- MoWZr$_{2}$S$_{8}$ [P3m1]: rVV10 conventional cell volume 247.6 Å³, number of atoms in the cell 12, volume per atom 20.63 Å³
- Cs2LiPtCl6 [P4/mmm]: r2SCAN+rVV10 conventional cell volume 520.8 Å³, number of formula units Z 2
- TaMo3O8 [R-3]: SevenNet-0 (machine-learned potential) conventional cell volume (hexagonal axes, 36 atoms) 404.1 Å³
- InGa$_{2}$N$_{2}$Sb [Imm2]: HSE06 conventional cell volume 231.1 Å³, number of formula units Z 2